Task: estimate the r2SCAN result for rhombohedral CuVO2 (R-3m, #166) (remark: the magnetic order is undecided).
Answer: magnetic moment 0.00 μB/atom

Q: What does r²SCAN+rVV10 give for monoclinic SrCu2Sn2 (C2/m, #12)?
A: The magnetic moment is 0.00 μB/atom.

Q: What does r2SCAN give for monoclinic Y8CuZn2 (C2/m, #12)?
A: The magnetic moment is 0.07 μB/atom.

Q: What does LDA give for CrAu4 (C2/m) (+4.5% biaxial strain in the (001) plane, other dimensions held)?
A: The magnetic moment is 0.00 μB/atom.